- Zn8S5Se3 (P3m1): PBE+D3(BJ) unit cell volume (16 atoms) 329.9 Å³
- ordered InTe0.5Se0.5 (R3m, rhombohedral): r2SCAN+D3(BJ) volume of the conventional unit cell (hexagonal axes, 12 atoms) 391.6 Å³
- wurtzite InN (P63mc): B3LYP cell volume (Z = 2) 63.96 Å³, volume per atom 15.99 Å³
- rock salt barium monoxide: hybrid DFT (HSE06) cell volume V (8 atoms) 169.3 Å³
- RbV4O10 (Immm): DFT (r2SCAN) unit cell volume (30 atoms) 624.6 Å³
- Sc2GeSiO7 (Cm): MACE-MPA-0 (machine-learned potential) volume of the conventional unit cell (Z = 2) 271.7 Å³
- zinc blende ZnSe (F-43m, cubic): DFT (PBE) unit cell volume (Z = 4) 188.7 Å³, volume per atom 23.59 Å³
- ordered Si0.5Ge0.5 (P-3m1, trigonal): GFN1-xTB (tight binding) cell volume 185.5 Å³, number of atoms in the cell 8, volume per atom 23.19 Å³